Simulation summary

We ran HSE06 on Sc₂Mn₃Fe [No. 194] and found that its total magnetic moment per atom is 2.18 μB per atom.